We ran r²SCAN+U on KNiO$_{2}$ [P4$_{1}$2$_{1}$2] and found that its density is 3.54 g/cm³.